- Ba(IO3)2·H2O [P-1, #2]: an optimally tuned hybrid (PBE-based, with a spin-orbit correction) calculated optimally tuned hybrid-functional separation between the lowest direct gap and the fundamental gap 0.08 eV